First-principles data

When Ti2Ge in No. 140 is calculated with TM, the heat of formation is -0.69 eV per atom.

We ran HSE06 on C11H12O2S2 in P21 and found that its theoretical band gap Eg is 3.71 eV.

When BaTm2ZnO5 in No. 62 is calculated with r2SCAN (remark: 4f levels left out), the formation energy relative to the convex hull is 3 meV/atom and the density is 8.62 g cm⁻³.

We ran r2SCAN on SrNiGa4 in No. 63 and found that its absorptive part of the interband relative permittivity at 3 eV is 11 and its absorptive part of the interband relative permittivity at 5 eV is 4.9.

When Se(B) in Ag2B2SeS3 in No. 5 is calculated with HSE06 (remark: further charges may be stable), the ε(+1/0) − Ev is 0.53 eV, the donor ionization energy (+1/0) is 2.21 eV, the acceptor ionization energy (0/−1) is 0.63 eV, the Ec − ε(0/−1) is 2.12 eV, the ε(−1/−3) − Ev is 2.10 eV and the Ec − ε(−1/−3) is 0.64 eV.

We ran r2SCAN on Ag7Te2S2 in No. 12 and found that its absorptive part of the interband relative permittivity at 0.5 eV is 15, its absorptive part of the interband relative permittivity at 0.75 eV is 6.9, its absorptive part of the interband relative permittivity at 1 eV is 6.9, its absorptive part of the interband relative permittivity at 1.25 eV is 6.0, its absorptive part of the interband relative permittivity at 1.5 eV is 5.0 and its absorptive part of the interband relative permittivity at 2 eV is 5.6.

When MnPtTiO6 in P-31c is calculated with r2SCAN+U, the average QTAIM charge of Mn is 2.06 e, the average QTAIM charge of Pt is 1.64 e, the average QTAIM charge of Ti is 2.36 e and the average QTAIM charge of O is -1.01 e.

When amorphous Hf0.8Zr0.2O2 on Si is calculated with r2SCAN (remark: a learned potential made the glass; this method failed its lab check), the density of the dielectric is 8.292 g cm⁻³ and the high-frequency dielectric constant of the insulator is 4.254.

We ran r2SCAN on Pu4Fe3Al16 in No. 123 and found that its heat of formation is -0.35 eV per atom.

When Mg2PtSn2 in C2/m is calculated with r2SCAN, the average QTAIM charge of Mg is 1.57 e, the average QTAIM charge of Pt is -2.26 e and the average QTAIM charge of Sn is -0.43 e.

When RbLaTiO4 in P4/nmm is calculated with r2SCAN, the formation energy relative to the convex hull is 0.0 meV/atom, the energy of cohesion is 6.19 eV per atom and the density is 5.38 g cm⁻³.

When KNaS2O7 in P-1 is calculated with r2SCAN, the frequency of the strongest IR mode is 1248 cm-1, the IR intensity of the most intense mode is 892 km/mol, the total integrated IR intensity is 4794 km/mol and the ωLO,max is 1354 cm-1.